Compound, Space group, Case, Method, HER driving force of conduction-band electrons at pH 7 from HSE06 [eV], OER driving force of photogenerated holes at pH 7 from HSE06 [eV], "min(HER margin, OER margin) at pH = 7 (HSE06, most stable surface) [eV]"
CuCd2GaTe4, I-42m, (110) surface, "band alignment (HSE06, as a correction to r²SCAN+rVV10)", 0.13, 0.15, 0.13